DFT results

| formula | symmetry | functional | remark | total magnetic moment per atom [μB per atom] |
|---|---|---|---|---|
| trigonal MnBr<sub>3</sub> | No. 144 | r²SCAN+rVV10 | - | 1.00 |
| Heusler TiMnCo2 | Fm-3m | DFT (r2SCAN) | - | 1.25 |
| rhombohedral TlSbO<sub>3</sub> | No. 148 | DFT (r2SCAN) | - | 0.00 |
| BiSiTe3 | R-3 | r²SCAN+rVV10 | - | 0.00 |
| tetragonal Hg<sub>3</sub>Se<sub>2</sub>Br<sub>2</sub> | No. 115 | r²SCAN+rVV10 | - | 0.00 |
| hexagonal Eu<sub>3</sub>CuBe<sub>2</sub>Ge<sub>3</sub> | No. 187 | DFT (r2SCAN) | - | 2.30 |
| orthorhombic CdSeO<sub>4</sub> | No. 31 | DFT (r2SCAN) | - | 0.00 |
| CoF3 | C2/c | PBE+U | - | 0.00 |
| orthorhombic LuAlCl<sub>6</sub> | No. 34 | r²SCAN+rVV10 | - | 0.00 |
| tetragonal CuFeBr<sub>4</sub> | No. 112 | r²SCAN+U | - | 0.00 |
| LuNi4Cd | F-43m | DFT (r2SCAN) | - | 0.00 |
| monoclinic Ca<sub>2</sub>WPN<sub>5</sub> | No. 9 | DFT (r2SCAN) | - | 0.00 |
| SbBO3 | P21/c | DFT-PBEsol | - | 0.00 |
| monoclinic LaBO<sub>3</sub> | - | r²SCANh | - | 0.00 |
| TmNi4In | F-43m | DFT (r2SCAN) | 4f moments left out | 0.00 |
| M-fergusonite LuNbO<sub>4</sub> | - | hybrid DFT (HSE06) | - | 0.00 |
| rhombohedral WF<sub>3</sub> | No. 155 | r²SCAN+U | - | 0.00 |
| orthorhombic Na<sub>2</sub>H(OH) | No. 59 | r²SCAN+rVV10 | - | 0.00 |
| monoclinic BeZrN<sub>2</sub> | No. 14 | DFT (r2SCAN) | - | 0.00 |
| trigonal Li<sub>2</sub>Lu<sub>5</sub>H<sub>2</sub>Te<sub>6</sub> | No. 164 | DFT (r2SCAN) | - | 0.00 |
| RbPtHg3 | P63/mmc | r²SCAN+rVV10 | - | 0.00 |
| Ni5Cr2O8 | Immm | r²SCAN+U | - | 0.13 |
| tetragonal SrMg<sub>2</sub>Si<sub>2</sub> | No. 139 | DFT (r2SCAN) | - | 0.00 |
| cubic PdGa | No. 221 | DFT (r2SCAN) | - | 0.00 |
| K4PtSe5 | Pmm2 | r²SCAN+rVV10 | - | 0.00 |
| ThH2Br2 | R-3m | optB86b-vdW | - | 0.00 |
| Bi3Te2S | P-3m1 | r²SCAN+rVV10 | - | 0.00 |
| orthorhombic Nb<sub>3</sub>B<sub>4</sub> | No. 71 | DFT-PBE | - | 0.00 |
| rhombohedral Pb<sub>2</sub>ScSbO<sub>6</sub> | No. 146 | hybrid DFT (HSE06) | - | 0.00 |
| Al(OH)F2 | I41/amd | r²SCAN+rVV10 | - | 0.00 |
| ZrTaO3(BO3) | R3 | r²SCAN+rVV10 | - | 0.00 |
| RhTeCl | C2/m | vdW-DF3-opt2 | - | 0.00 |